Calculations on monoclinic Ca3Cd2Sb4 (C2/m) with LDA yield a volume of the unit cell of 477.2 Å³ and a number of formula units Z of 2.